Simulation summary

Calculations on rhombohedral Li9Hg in No. 166 with DFT (r2SCAN) yield a ρ_calc of 2.28 g/cm3, a signed distance to the hull of all other phases (positive above) of 8 meV/atom, a cohesive energy Ec of 1.58 eV atom⁻¹ and a DOS at EF of 0.42 per eV per atom.
With DFT (r2SCAN), we obtain for tetragonal Y3Au7In2 in No. 139 a ρ_calc of 12.57 g/cm3, a cohesive energy Ec of 4.17 eV atom⁻¹ and a DOS at EF of 0.45 per eV per atom.